First-principles data

formula, space group, case, functional, remark, net spin moment of the cell [μB], largest spin moment on one atom [μB]
monoclinic barium orthotitanate, -, "Lu on the Ba site (Lu(Ba)) (8-fold site), site fraction 1/8", PBEsol, -, 1, 0.257
trigonal CsHgAlF6, P312, "neutral interstitial H (H(i)), 27 atoms/cell", PBEsol, -, 1, 0.301
rhombohedral La2GeI2, R-3m, "P on the Ge site (P(Ge)), site fraction 1/7", vdW-DF, doubtful, 0.093, 0.006
tetragonal MgCdZn6S8, P-42m, "neutral Zn monovacancy (V(Zn)) (site 2 of 3), 32 atoms/cell", r²SCAN, "doubtful: the moment doesn't fit the electron count, so bands are partly filled on this k-mesh", 1.551, 0.262
hexagonal Cs2Ni3S4, P63/mmc, "As on the S site (As(S)) (site 1 of 2), site fraction 1/16", r²SCAN+rVV10, -, 1, 0.243
K2NiF4-type Ca2SiO4, I4/mmm, "Ru substituting for Ca, 1 in 10", PBEsol, -, 4, 2.318
rhombohedral LaAlB2O6, R-3, "Ti on the La site (Ti(La)), site fraction 1/4", r²SCAN, -, 1, 0.858
rhombohedral CdCoC2O6, R-3, "neutral Cd-on-Co antisite defect (Cd(Co)), 40 atoms/cell", optPBE-vdW, -, 9, 2.597
orthorhombic Sr4TiCoO8, Cmmm, "S on the O site (S(O)) (next to 1 Co), site fraction 1/16", SOGGA, -, 2.001, 0.702
rhombohedral CsNbCl6 (cesium hexachloroniobate(V)), R-3m, "Sn on the Nb site (Sn(Nb)), site fraction 1/4", r²SCAN, -, 1, 0.108
monoclinic Ba2HfTe4, P21/m, "vanadium on the Hf site, site fraction 1/4", r²SCAN, -, 1, 1.239
PbCo2F6, P-31m, "neutral Pb-on-Co antisite, 27-atom cell", r²SCAN, -, 15, 2.680
tetragonal BaTa2O6 (barium metatantalate), P4/mmm, "neutral O monovacancy (V(O)) (4-fold site), 36 atoms/cell", r²SCAN+rVV10, "doubtful: the moment doesn't fit the electron count, so bands are partly filled on this k-mesh", 1.482, 0.128
alpha-nickel molybdate, -, "W on the Mo site (W(Mo)) (site 1 of 2), dopant: W, 12.5%", vdW-DF, -, 16, 1.571
hexagonal CaPdO3, P6322, "Na on the Ca site (Na(Ca)), site fraction 1/6", TPSS, -, 0.924, 0.053
delafossite AgInO2, R-3m, "Ru substituting for Ag, 1 in 7", rVV10, -, 3.075, 2.361